First-principles data

r2SCAN+U gives orthorhombic O7 W1 Y3 (Cmcm) a ΔHf of -3.46 eV per atom. HSE06 predicts that monoclinic Cd1 K1 Na1 O7 P2 (P21/c) has a computed smallest direct band-gap energy Eg,dir of 5.52 eV. r2SCAN+rVV10 predicts that PdSnS4 (C2/m) has an EFG Vzz (Sn) of 3.65 ×10²¹ V/m² and an EFG asymmetry (Sn) of 0.95. rev-vdW-DF2 gives triclinic As2 Cu1 O6 (P-1) (-2.4% uniaxial strain along [010]) a highest spin moment of any atom of 0.567 μB, a strain energy Es of 3.610 meV atom⁻¹ and a σ (uniaxial, tension positive) of -3.252 GPa. r2SCAN+rVV10 shifted to the HSE06 gap gives rhombohedral Fr4 Hg1 Sb2 (R-3m) a long-wavelength refractive index of 2.50, an ion-clamped dielectric constant of 6.26, a n(589 nm) of 3.34, an optical birefringence (λ → ∞) of 0.515, a refractive-index anisotropy at 589 nm of 1.378 and a direct absorption onset at α = 1 μm⁻¹ of 1.86 eV. r2SCAN+rVV10 predicts that monoclinic As6 Ca3 U1 Y2 (C2/m) has an effective mass of holes at an angle of 15° to [101] of 0.82 m₀, a hole eff. mass (b direction) of 2.5 m₀ and an effective mass of holes at an angle of 14° to [10−1] of 2.7 m₀. r2SCAN predicts that Na9CeSi4S12 (C2) has a density-of-states mass of conduction electrons of 28 m₀, a conduction band effective density of states Nc at 300 K of 3.8e+21 cm^-3, an energy offset of the next same-spin conduction band of 0.00 eV, a mh* (DOS) of 17 m₀, an effective density of states in the valence band at 300 K of 1.7e+21 cm^-3 and a VB1–VB2 splitting in the spin channel of the VBM of 0.90 eV. r2SCAN+U predicts that monoclinic Co1 La2 O6 Ru1 (P21/c) has a ΔHf of -2.60 eV per atom. r2SCAN gives the (100) facet of tetragonal Ga1 Li2 Mg1 (P4/nmm) a surface formation energy of 0.82 J/m^2. r2SCAN+rVV10 predicts that In6ICl5 (C2/m) has an EFG Vzz (I) of 11.9 ×10²¹ V/m², an EFG asymmetry (I) of 0.21, a magnitude of CQ(I) of 199 MHz and a highest-frequency I NQR line of 59.1 MHz. r2SCAN predicts that LiHfPd6 (P4/mmm) has a small-sphere absorption in water over the 400–700 nm range of 12 μm²/μm³ and a small-sphere absorption in water over the 700–1350 nm range of 6.7 μm²/μm³. r2SCAN predicts that cubic Be13 Er1 (Fm-3c) has an average QTAIM atomic volume of Er of 15.1 Å³ and an average QTAIM atomic volume of Be of 8.9 Å³. r2SCAN+U gives orthorhombic Al1 Ni2 O7 Sr2 Y1 (Ima2) a band-gap shift per unit pressure of -31.4 meV/GPa, a computed derivative of the band gap with respect to ln V of 3.74 eV, a computed logarithmic volume derivative of the minimum direct bandgap of 2.64 eV, a slope of ln(magnetic moment) vs. ln(volume) of 0.19 and a bulk modulus (K) of 119 GPa. r2SCAN predicts that La2PdZn7 (P-4m2) has a Re εr at 633 nm wavelength of -9.1 and an imaginary dielectric function ε2(633 nm) of 14. r2SCAN gives hexagonal In1 N2 Y3 (P63/mmc) a ΔHf of -1.52 eV per atom. r2SCAN+rVV10 gives the CuZn(110)/baddeleyite-type HfO2(111) interface (remark: this method failed a lab check: a work of adhesion's change between two substrates) a W_sep of 0.92 J/m^2, a metal–substrate work of adhesion Wa (not exceeding 2σ_metal) of 0.92 J/m^2 and a contact angle of 115 °. r2SCAN gives orthorhombic Ba1 Ni2 Si2 (Cmcm) a Bader partial charge averaged over Ba sites of 1.28 e, a Bader partial charge averaged over Ni sites of -0.60 e and a Bader partial charge averaged over Si sites of -0.04 e. r2SCAN+rVV10 with HSE06 band edges gives the AgAlS2(110)/AgGaS2(110) heterojunction, fit 3 (remark: this method missed its lab check) a VBO (AgAlS2 relative to AgGaS2) of -0.35 eV and a CBO (AgAlS2 relative to AgGaS2) of 0.57 eV. the learned potential PET-MAD, at its own relaxed structure and not DFT's gives orthorhombic Ga7 O4 Ta3 (Cmmm) a mean atomic volume of the MLFF-optimized structure of 16.73 Å3/atom, a formation energy ΔEf with structures relaxed and evaluated by a machine-learned interatomic potential of -1.165 eV per atom and a MLIP energy above competing phases (MLIP-relaxed structures) of 167 meV atom⁻¹. r2SCAN gives La21.6Al15.7Ta2O60.8 glass (remark: a learned potential made the glass) a static k value of 19.403. HSE06 predicts that monoclinic ordered Ba0.75Sr0.25CaSn (Pm) has a mean bond length at the Ba site for 16-fold coordination of 4.092 angstrom and a mean bond length at the Sr site for 16-fold coordination of 4.068 angstrom. r2SCAN+SOC predicts that CB electrons in c-Zr3N4 (remark: The undoped crystal's own electrons and holes change the coefficient by 10 μV/K or more up to 10¹⁸ per cm³ at 900 K, and the second set's often at heavier doping and lower temperature too. Those values hang on the gap, and on giving electrons and holes the same relaxation time. r2SCAN usually makes a gap too narrow. HSE06 gives these bands a gap of 1.53 eV) has a maximum PF/τ at 300 K of 5.2 ×10¹⁰ W/(m K² s), a maximum PF/τ at 600 K of 14 ×10¹⁰ W/(m K² s) and a maximum PF/τ at 900 K of 26 ×10¹⁰ W/(m K² s). r2SCAN gives orthorhombic Pt1 Sb1 Si1 (Pbca) (at 300 K) a phonon frequency below which 50% of the heat is carried of 58 cm-1 and a phonon frequency below which 90% of the heat is carried of 105 cm-1. r2SCAN with HSE06's shift gives Hf21.4Lu10.2Si3.5O65 glass (remark: a learned potential made the glass) a computed optical band gap (Tauc) of 5.571 eV and a n at 633 nm of 2.006. r2SCAN gives the (001) facet of orthorhombic Mg1 O6 Pd2 Pt1 (Cmmm) (top layer Pd2O2, then MgPtO4 and, on the other side, top layer MgPtO4, then Pd2O2) an average surface energy of 1.66 J/m^2 and a directionally averaged mean tensile surface stress f of 0.8 N/m. r2SCAN predicts that rhombohedral Ba2 Ca5 (R-3m) has a Bader partial charge averaged over Ba sites of 0.54 e and a Bader partial charge averaged over Ca sites of -0.20 e. r2SCAN predicts that ZrNb2Si2 (P4/mbm) has a magnitude of CQ(Nb) of 14.1 MHz, a highest-frequency Nb NQR line of 2.27 MHz, an EFG Vzz (Si) of -1.62 ×10²¹ V/m² and an EFG asymmetry (Si) of 0.64. r2SCAN gives tetragonal Ir2 Sc1 Ti2 (I4/mmm) a ΔHf of -0.79 eV per atom. r2SCAN+rVV10 gives the (100) facet of orthorhombic Ba5 P4 (Pnma) (top layer 2 Ba, then 2 Ba and P) a surface formation energy of 0.66 J/m^2. PBEsol predicts that trigonal Au3 Cs1 S2 (P-3m1) has a lowest q = 0 optical phonon frequency ν_opt (minus sign if imaginary) of 40.73 cm-1. r2SCAN+rVV10 predicts that monoclinic Dy1 S4 Sm1 Tl2 (P2/m) (remark: 4f levels left out) has a computed band gap of 1.75 eV. r2SCAN+rVV10 predicts that monoclinic Rb1 Sb3 Se5 (P21/c) has a mean energy of the filled selenium 4p states measured from the valence band edge of -2.26 eV.